Calculated properties

At the DFT (r2SCAN) level, Hf2FeNiIr2Al2 (P-4m2) shows an elastic stiffness constant C11 of 316 GPa, an elastic stiffness constant C12 of 108 GPa, an elastic stiffness constant C13 of 151 GPa, an elastic stiffness constant C33 of 282 GPa, an elastic stiffness constant C44 of 98.3 GPa and an elastic stiffness constant C66 of 31.8 GPa.

According to r2SCAN+U, KBa4U3O12 (Im-3m, No. 229) has an E_form of -3.31 eV per atom.